DFT results

C6H8CaN2O8S2 (P-1) by r2SCAN+rVV10 → K0 29 GPa
La6 Sb2 Se3 Te1 (C2/m) by r2SCAN+rVV10 → density of electronic states at εF 0.44 per eV per atom
Ir3 Ti4 (I4/mmm), start: r²SCAN by G0W0@r2SCAN → τe at 2 eV (G₀W₀) 2.9 fs, hot-electron inelastic mean free path at 2 eV calculated with G0W0 0.9 nm, hot-hole lifetime at 2 eV (G0W0) 7.7 fs, inelastic scattering length of holes at 2 eV in the G0W0 approximation 3.3 nm, hot-electron inelastic mean free path at 5 eV calculated with G0W0 0.7 nm
Bi1 Ga2 Sn2(100) surface (I4/mmm), 7.7 Å thick by DFT (r2SCAN) (remark: doubtful) → density of states within about 0.2 eV of the Fermi energy 0.332 states/eV per atom
Ba4 P2 Se1 (I4_1/amd) by r2SCAN+rVV10 → E(VB) − E(VB−1) 0.27 eV
I4/mcm Mo5Ge3(110) on Pnma Sn2S3(001) by r2SCAN+rVV10 → shortest film–substrate distance 2.35 Å, interface dipole (ID) -0.54 eV
Pd6Ag5As (Immm) by DFT (r2SCAN) → average partial charge on palladium by Bader partitioning -0.12 e, average partial charge on silver by Bader partitioning 0.10 e, average partial charge on arsenic by Bader partitioning 0.24 e
In2 Pd3 Se2 (R-3m) by DFT (r2SCAN) → CIE L* 72, a* (CIELAB colour) -4, b* coordinate in CIELAB colour space 6, CIELAB chroma C* 7